β-Li3AsO4 was studied in r2SCAN, where its cell volume per atom equals 10.4 A^3/atom. ZnSc2InN (P4/mmm) was studied in r2SCAN, where its cell volume per atom equals 16.7 A^3/atom. Within PBEsol+D3(BJ), ordered Hg0.25Zn0.75Se0.25Te0.75 (R3m) is found to have a cell volume per atom of 27.8 A^3/atom. Ca2CuZn (P4/mmm) was studied in r2SCAN, where its cell volume per atom equals 23.2 A^3/atom.